First-principles data

formula	symmetry	theory	result
Pt$_5$Zn	#12	r2SCAN meta-GGA	unit cell volume 179.6 Å³; number of atoms in the cell 12; volume per atom 14.97 Å³
CuTa$_5$	#12	PET-OMat-S (machine-learned potential)	unit cell volume (12 atoms) 208.5 Å³
CaMg$_2$Se$_3$	#71	vdW-DF	unit cell volume (Z = 2) 286.5 Å³
FeHf$_6$STe	#174	PET-OMat-S (machine-learned potential)	unit cell volume (Z = 1) 173.3 Å³